Simulation summary

r²SCAN run on Sc4In5Ga2 [P2/m] finished: second-order elastic constant C46 = 4.5 GPa
r²SCAN run on Y3GaS6 [Cmc21] finished: second-order elastic constant C11 = 140 GPa, second-order elastic constant C12 = 37.4 GPa, second-order elastic constant C13 = 43.6 GPa, second-order elastic constant C22 = 115 GPa, second-order elastic constant C23 = 35.4 GPa, second-order elastic constant C33 = 141 GPa